DFT results

PuRb2Te4Th (#10) by r²SCAN+rVV10 => unit cell volume (Z = 1) 309.8 Å³, volume per atom 38.72 Å³
BY2 (#166) by PET-OMat-S (machine-learned potential) => cell volume V (hexagonal axes) 233.5 Å³, number of formula units Z 3